r2SCAN meta-GGA gives Sc3ZrGeAs3 [Pm-3m] a B_0 of 98 GPa.
r2SCAN meta-GGA gives CsHg(NO3)Cl2 [P63/mmc] a B_0 of 15 GPa.
N12 predicts that a neutral Na vacancy (site 2 of 2) in Na2TlInS4 [P2/m] (32-atom cell, from the pure elements) (remark: doubtful: it includes the strain energy of another functional's geometry) has a formation energy of 2.98 eV.
r2SCAN meta-GGA gives SrCaSbF2 [I4mm] an unscreened plasma energy of the conduction electrons of 4.50 eV, a minimum Drude plasma frequency over polarization directions of 0.07 eV, a position of the lowest plasmon resonance of 2.60 eV, a width Δ(ħω) of the transparency band above the plasmon of 1.00 eV, a Q_LSP (−ε′/ε″) at 633 nm of 2.6 and a solar absorptance at zero transmittance of 43 %.